Computed values

Formula, Space group, System, Method, Result
tetragonal Pd4PtNiMg6, I4/mmm, -1.6% uniaxial strain along [001], PBEsol+DMFT, electronic heat capacity coefficient γ 9.68 mJ/(mol K²)
trigonal MnBaAsO6, P312, -, r²SCAN+U, vibrational entropy (50 K) 17.1 J/(mol K); vibrational entropy (100 K) 51.3 J/(mol K); vibrational entropy (200 K) 119.7 J/(mol K); vibrational entropy (298 K) 180.9 J/(mol K); vibrational entropy (600 K) 314.1 J/(mol K); vibrational entropy (1000 K) 423.0 J/(mol K)
NiCuSn, P42/mmc, -, r2SCAN, energy above hull 92 meV/atom; cohesive energy 3.99 eV/atom; states at Fermi level 0.40 per eV per atom; unenhanced Sommerfeld coefficient 2.85 mJ/(mol K²); density 8.26 g/cm³; formation energy with spin-orbit coupling -0.050 eV/atom
Mn2PtAuSb2, R3m, -, r2SCAN, energy above hull 15 meV/atom; cohesive energy 3.86 eV/atom; states at Fermi level 0.20 per eV per atom; unenhanced Sommerfeld coefficient 2.82 mJ/(mol K²); density 9.82 g/cm³; formation energy with spin-orbit coupling -0.424 eV/atom
cubic In8Sr19N7, Fm-3m, -, r²SCAN+rVV10, energy above hull 0.0 meV/atom; cohesive energy 3.40 eV/atom; states at Fermi level 0.19 per eV per atom; unenhanced Sommerfeld coefficient 15.0 mJ/(mol K²); density 4.73 g/cm³
tetragonal GaPt6Hf, P4/mmm, -, r2SCAN, energy above hull 0.0 meV/atom; cohesive energy 6.24 eV/atom; states at Fermi level 0.50 per eV per atom; unenhanced Sommerfeld coefficient 9.44 mJ/(mol K²); density 18.98 g/cm³; formation energy with spin-orbit coupling -0.796 eV/atom
monoclinic PdCoY3, P21/m, -, r2SCAN, energy above hull 30 meV/atom; cohesive energy 4.63 eV/atom; states at Fermi level 0.71 per eV per atom; unenhanced Sommerfeld coefficient 8.40 mJ/(mol K²); density 5.96 g/cm³
Sr2Ni15Cu2, R-3m, -, PBEsol+DMFT at 600 K with a fixed double counting, "magnetic ions' share of the states at the poorer edge of the gap by DMFT, taken as 0 if there is no gap or a wide band sets it 0.00 %; electronic heat capacity coefficient by DMFT 167 mJ/(mol K²)"